Computed values

compound	space group	method	remark	magnetic moment [μB per formula unit]
BiNi₂GaO₆	#146	LDA	other calculations of this phase find no net moment	1.67
Sr₂VO₃Cl	#129	r²SCAN+rVV10	-	0.00
Dy₂O₂Te	#139	r²SCAN	4f moments left out	0.00
Nb₅Se₄	#87	r²SCAN+rVV10	-	0.00
CaIn₅O₈	#216	r²SCAN	-	0.00
AuInTe₂	#166	r²SCAN+rVV10	-	0.00
MgTe₂	#58	r²SCANh	-	0.00
BiGaO3	Pcca	HSE06	-	0.00
Hf5CrN6	C2/m	PBEsol	not the ground state; doubtful	2.36
Mg₃WN₄	#31	HSE06	-	0.00
Sr₃V₄O₁₂	#123	r²SCAN	the magnetic order is undecided	1.57
CsCuVN2	P-4m2	LAK	another spin order may be lower	0.99
SiN₂O₇	#7	r²SCAN+rVV10	the magnetic order is undecided	0.00
PbWO₄	#141	r²SCAN+rVV10	-	0.00
LaGaOSe₂	#29	r²SCAN	-	0.00
FeCoNi	#156	PBEsol	another spin order may be lower	4.78
EuGa₂S₂Se₂	#6	PBE	another spin order may be lower	7.00
Cs₂InIO₆	#166	r²SCAN+rVV10	-	0.00
AgNbF6	P42/mcm	r²SCAN+rVV10	-	0.00
Li₂MnCl₄	#65	WC	other calculations of this phase find no net moment	5.00
SrCu₅Al₇	#44	r²SCAN	-	0.00
cubic CsHgCl₃	#221	r²SCAN+rVV10	-	0.00
YCrNi6	P4/mmm	N12	another spin order may be lower	1.54
Sr₂MnFeO₆	#225	r²SCAN	-	7.0